DFT results

crystal, symmetry, system, method, remark, surface IP [eV], measured
PbHfS3, Pnma, (001) surface, r²SCAN, -, 5.86, -
Hf3Sn2S8, C2/m, "(100) surface, ending in Sn over 4 S, from the bulk band edges", r²SCAN, -, 5.03, -
rhombohedral Ba2La2ZnW2O12, "R-3, #148", "(01-12)-oriented surface, O-terminated, with La beneath, from the bulk band edges", HSE06, -, 6.11, -
stannite CuZn2InS4, "I-42m, #121", "(110)-oriented surface, CuInS2-terminated, with S beneath, from the bulk band edges", HSE06, -, 5.97, -
rhombohedral V2Fe3Ge2, "R3m, #160", "(01-12)-oriented surface, terminated by 2 V, with 2 Fe beneath, from the bulk band edges", r²SCAN, -, 3.92, -
K2OsCOBr5, Pnma, "(100) surface, ending in O over Br, C and OsBr2, from the bulk band edges", HSE06, -, 6.97, -
monoclinic LaP2, "Cc, #9", "(010)-oriented surface, P-terminated, with La beneath, from the bulk band edges", r²SCAN, -, 3.73, -
Cu2O, Cmcm, "(010) surface, ending in Cu over O, from the bulk band edges", r²SCAN, -, 4.51, Cu2O (Pn-3m): surface ionisation energy 5.4 eV
cubic double perovskite Cs2KInCl6, -, "(110)-oriented surface, film thickness 15.4 Å", HSE06, -, 7.50, -
triclinic CaFe2(P2O7)2, "P-1, #2", "(01-1)-oriented surface, terminated by 2 O, with O beneath, from the bulk band edges", HSE06, -, 9.14, -
trigonal SrIr2O6, "P-31m, #162", "(0001)-oriented surface, terminated by a half-occupied layer of Sr, with 3 O beneath, from the bulk band edges", HSE06, -, 3.82, -
CdZnSi2As4, I-4, "(001) surface, ending in half a plane of CdSi over 2 As, from the bulk band edges", HSE06, -, 4.79, -
rhombohedral RbHoSe2, "R-3m, #166", "(0001)-oriented surface, terminated by a half-occupied layer of Rb, with Se beneath, from the bulk band edges", r2SCAN+rVV10, "The ionisation energy lies outside the usual range, so it may be wrong; 4f levels left out", 1.70, -
orthorhombic TlAgS, "Pnma, #62", "(100)-oriented surface, terminated by a half-occupied layer of Tl, with S beneath, from the bulk band edges", r²SCAN, -, 3.88, -
tetragonal RbK2PdF5, "P4/mbm, #127", "(100)-oriented surface, K-terminated, with 2 F beneath, from the bulk band edges", r²SCAN, -, 5.63, -
tetragonal Sr2NiO3, "P42/mmc, #131", "(001)-oriented surface, spin-restricted", r²SCAN, -, 2.27, -